Task: estimate the r2SCAN with the gap of HSE06, with independent particles result for tetragonal scandium tungsten oxide Sc₂WO₆ (space group P4₂/mnm, No. 136).
Answer: largest principal value of the long-wavelength refractive index n_∞ 2.25 and single-oscillator energy E_0 7.7 eV

Q: What does r2SCAN with the gap of HSE06, with independent particles give for trigonal B₂₂P₃S₄ (space group P-3m1, No. 164)?
A: The largest principal value of the long-wavelength refractive index n_∞ is 2.57 and the single-oscillator energy E_0 is 7.8 eV.